DFT results

When the 4H-SiC–a-Ca2Y2O5 interface is calculated with r²SCAN with hybrid band edges (remark: a learned potential made the glass), the hole barrier is 2.33 eV.
When marcasite-type CuSe2 (010) on a monoclinic BiS2 (110) substrate is calculated with r²SCAN+rVV10 with HSE06 band edges (remark: this method failed a lab check: a barrier's change between two metals on one substrate), the hole barrier is 0.42 eV.
When largely disordered TlZr on amorphous Al2O3 with 4.5 O/nm² between them is calculated with r²SCAN with HSE06 band edges (remark: a learned potential made the glass; doubtful), the hole barrier is 4.559 eV.
We ran r²SCAN with HSE06 band edges on crystalline Mo3WC4 on amorphous ZrO2 with 4.5 O/nm² between them (remark: a learned potential made the glass; doubtful) and found that its hole barrier is 3.72 eV.
When the Hf3Ti–a-ZrO2 interface is calculated with r²SCAN with HSE06 band edges (remark: a learned potential made the glass; doubtful), the hole barrier is 4.166 eV.
We ran r²SCAN with HSE06 band edges on the crystalline RuZn–a-Al2O3 interface, with 4.5 O/nm² at the interface (remark: a learned potential made the glass; doubtful) and found that its hole barrier is 3.159 eV.
When the Sr3Ir–a-Al2O3 interface is calculated with r²SCAN with HSE06 band edges (remark: a learned potential made the glass; doubtful), the hole barrier is 5.11 eV.
We ran r²SCAN with HSE06 band edges on the Lu–a-Al2O3 interface (remark: a learned potential made the glass; doubtful) and found that its hole barrier is 5.008 eV.
We ran r²SCAN with HSE06 band edges on the Au3Mo–a-HfSiO4 interface (remark: a learned potential made the glass; doubtful) and found that its hole barrier is 3.93 eV.
We ran r²SCAN with HSE06 band edges on the Fe–a-HfO2 interface (remark: a learned potential made the glass; doubtful) and found that its hole barrier is 3.72 eV.
When crystalline Mo3Mg on amorphous HfO2 is calculated with r²SCAN with HSE06 band edges (remark: a learned potential made the glass; doubtful), the hole barrier is 4.092 eV.
We ran r²SCAN with hybrid band edges on the GaN–a-Al0.8Ge0.2O1.16N0.29 interface (remark: a learned potential made the glass) and found that its hole barrier is 0.646 eV.